First-principles data

rhombohedral Al1 Ru3 Y2 (space group R-3m, #166) by DFT-r2SCAN → field gradient's asymmetry (Al) 0.00, quadrupole coupling size (Al) 8.93 MHz, highest NQR line (Al) 2.68 MHz
trigonal Br6 Ir1 Mn1 (space group P-31m, #162) by r2SCAN+U+rVV10 → field gradient's asymmetry (Mn) 0.00, field gradient Vzz (Br) 37.7 ×10²¹ V/m², field gradient's asymmetry (Br) 0.81
tetragonal La1 Mg2 Zn4 (space group I4/mmm, #139) by DFT-r2SCAN → field gradient's asymmetry (Zn) 0.07, quadrupole coupling size (Zn) 6.19 MHz, highest NQR line (Zn) 1.85 MHz
Ba2Sr5Ca4 (space group C2/m) by DFT-r2SCAN → field gradient's asymmetry (Ba) 0.58
orthorhombic Ca1 Mg1 Sr1 (space group Pnma, #62) by DFT-r2SCAN → field gradient's asymmetry (Mg) 0.98, quadrupole coupling size (Mg) 0.538 MHz, highest NQR line (Mg) 0.143 MHz
orthorhombic Cr2 Ir5 Rh1 (space group Amm2, #38) by DFT-r2SCAN → field gradient's asymmetry (Rh) 0.96
GaNb4Se4S4 (space group F-43m) by DFT-r2SCAN → field gradient's asymmetry (Se) 0.00, field gradient Vzz (S) -1.05 ×10²¹ V/m², field gradient's asymmetry (S) 0.00, quadrupole coupling size (S) 1.76 MHz, highest NQR line (S) 0.882 MHz
tetragonal Pt2 Ru1 Zr1 (space group P4/mmm, #123) by DFT-r2SCAN → field gradient's asymmetry (Ru) 0.00